B₂SF₄ (C2) / derived from diffusion Monte Carlo on cohesion (with LDA's fixed nodes) and from the RPA on formation and cohesion (on r2SCAN's orbitals) / shortfall of the RPA's cohesive energy 0.33 eV per atom
magnesium orthoborate (Pnnm) / derived from diffusion Monte Carlo on cohesion (with LDA's fixed nodes) and from the RPA on formation and cohesion (on r2SCAN's orbitals) / shortfall of the RPA's cohesive energy 0.29 eV per atom
Ba₂O(SO₄) (I4/mcm) / derived from diffusion Monte Carlo on cohesion (with LDA's fixed nodes) and from the RPA on formation and cohesion (on r2SCAN's orbitals) / shortfall of the RPA's cohesive energy 0.23 eV per atom
Na6Be8O11 (P-1) / derived from diffusion Monte Carlo on cohesion (with LDA's fixed nodes) and from the RPA on formation and cohesion (on r2SCAN's orbitals) / shortfall of the RPA's cohesive energy 0.19 eV per atom